Simulation summary

crystal	symmetry	method	remark	result
Be12Hf	I4/mmm	GGA-PBE	-	unit cell volume 234.9 Å³; number of formula units Z 2; volume per atom 9.033 Å³
Ru4CuGa5	P4/mmm	GGA-PBEsol	-	unit cell volume 133.0 Å³; number of atoms in the cell 10; volume per atom 13.30 Å³
shcherbinaite (vanadium(V) oxide)	-	LDA	doubtful: it relaxed to a cell whose proportions differ from the given one's by over 8%	cell volume V 163.1 Å³; number of atoms in the cell 14
TiS	P-6m2	PW91	-	volume of the conventional unit cell (Z = 1) 30.11 Å³; volume per atom 15.05 Å³
monoclinic SnGeO4	P2_1/c, #14	SevenNet-0 (machine-learned potential)	-	unit cell volume 123.0 Å³; number of atoms in the cell 12; volume per atom 10.25 Å³
tetragonal FeMnTi2	P4/mmm, #123	GGA-PBEsol	-	unit cell volume (Z = 1) 50.29 Å³
tetragonal Mg2SSe	P-4m2, #115	PBE+D3	-	unit-cell volume (4 atoms) 96.62 Å³
rhombohedral PtCoLa2O6	R-3, #148	r²SCAN+U	-	volume of the conventional unit cell (hexagonal axes) 375.9 Å³; number of formula units Z 3; volume per atom 12.53 Å³